DFT results

Y4AuC2S (P-6m2) by r²SCAN → nearest neighbours (Y–C) 2.51 Å, nearest neighbours (Y–S) 2.84 Å, nearest neighbours (Y–Au) 3.02 Å
Ti₂Fe₂Rh₂InAl (No. 115) by r²SCAN → nearest neighbours (Rh–Al) 2.59 Å, nearest neighbours (Ti–Rh) 2.59 Å, nearest neighbours (Ti–Fe) 2.62 Å, nearest neighbours (Fe–In) 2.69 Å
Sc₂ZrNi₃Al₃ (No. 38) by r²SCAN → nearest neighbours (Ni–Al) 2.43 Å, nearest neighbours (Zr–Ni) 2.68 Å, nearest neighbours (Sc–Ni) 2.71 Å
Ce₅AcN₆ (No. 12) by r²SCAN → nearest neighbours (Ce–N) 2.43 Å, nearest neighbours (Ac–N) 2.71 Å
Au₂Sn (No. 139) by r²SCAN → nearest neighbours (Au–Sn) 2.77 Å
Ni₉In₂Sn (No. 123) by r²SCAN → nearest neighbours (Ni–Ni) 2.60 Å, nearest neighbours (Ni–Sn) 2.60 Å, nearest neighbours (Ni–In) 2.61 Å
BaInMoF₆ (No. 147) by r2SCAN+U → nearest neighbours (Mo–F) 2.07 Å, nearest neighbours (In–F) 2.62 Å, nearest neighbours (Ba–F) 2.69 Å
Nd₂HfS₅ (No. 62) by r²SCAN → nearest neighbours (Hf–S) 2.54 Å, nearest neighbours (Nd–S) 2.90 Å
CoMnCr₂O₆ (No. 146) by r2SCAN+U → nearest neighbours (Mn–O) 1.91 Å, nearest neighbours (Cr–O) 1.96 Å, nearest neighbours (Co–O) 1.99 Å
C₄H₆NiS₆ (No. 14) by r2SCAN+rVV10 → nearest neighbours (C–H) 1.09 Å, nearest neighbours (C–C) 1.49 Å, nearest neighbours (C–S) 1.67 Å, nearest neighbours (S–S) 2.04 Å, nearest neighbours (Ni–S) 2.14 Å
AgCr(SeO₃)₂ (No. 33) by r2SCAN+U → nearest neighbours (Se–O) 1.69 Å, nearest neighbours (Cr–O) 1.97 Å, nearest neighbours (Ag–O) 2.41 Å
Rb2NaGaBi2 (Ibam) by r2SCAN+rVV10 → nearest neighbours (Ga–Bi) 2.84 Å, nearest neighbours (Na–Bi) 3.21 Å, nearest neighbours (Rb–Bi) 3.63 Å
C₇H₆Br₂N₄Zn (No. 14) by r2SCAN+rVV10 → nearest neighbours (C–H) 1.08 Å, nearest neighbours (C–N) 1.30 Å, nearest neighbours (C–C) 1.38 Å, nearest neighbours (Zn–N) 2.00 Å, nearest neighbours (Zn–Br) 2.34 Å
KTlBa2F8 (P2/m) by r²SCAN → nearest neighbours (Tl–F) 2.22 Å, nearest neighbours (Ba–F) 2.55 Å, nearest neighbours (K–F) 2.63 Å
CaPt2O6 (P-31m) by r²SCAN → nearest neighbours (Pt–O) 1.97 Å, nearest neighbours (Ca–O) 2.36 Å
ZrMn₃Ni₁₂ (No. 123) by r²SCAN → nearest neighbours (Mn–Ni) 2.49 Å, nearest neighbours (Ni–Ni) 2.50 Å, nearest neighbours (Zr–Ni) 2.55 Å